DFT results

| compound | symmetry | method | remark | result |
|---|---|---|---|---|
| trigonal Ni₂Ga₂Sn | P3̄m1 | PBEsol | - | volume of the conventional unit cell 75.49 Å³; number of formula units Z 1 |
| MoPtS4 | P2/m | LDA | - | unit-cell volume (6 atoms) 103.5 Å³; volume per atom 17.25 Å³ |
| hexagonal La₂ThBe₃Si₃ | P6₃/mcm | PBEsol | - | unit cell volume 347.6 Å³; number of atoms in the cell 18 |
| Au4Si | Im-3m | PBEsol | - | unit-cell volume (Z = 2) 188.9 Å³; volume per atom 18.89 Å³ |
| cubic SrSnO₃ | - | PET-MAD-S 1.6 (machine-learned potential) | - | cell volume V 66.99 Å³; number of formula units Z 1; volume per atom 13.40 Å³ |
| orthorhombic FeScSe₃ | Fmm2 | r²SCAN+rVV10 | - | unit cell volume 1917 Å³; number of formula units Z 16; volume per atom 23.96 Å³ |
| MgHf4OsRh4 | R-3m | PBE | - | unit cell volume (hexagonal axes, 30 atoms) 512.4 Å³ |
| rhombohedral Mn₂CrSbO₆ | R3 | r²SCAN | - | conventional cell volume (hexagonal axes, 30 atoms) 338.1 Å³ |
| trigonal Fe₂Mn | P3̄m1 | MEAM (force field) | not the ground state | volume of the unit cell (Z = 1) 35.95 Å³ |
| Au2In2S3Te | C2 | PBEsol | - | unit cell volume 403.0 Å³; number of atoms in the cell 16 |
| monoclinic Sr₃Ga₂TiO₈ | P2₁ | r²SCAN | - | cell volume V (Z = 2) 358.1 Å³ |
| orthorhombic Al₃P₂As | Imm2 | mBEEF | - | unit cell volume (12 atoms) 253.8 Å³; volume per atom 21.15 Å³ |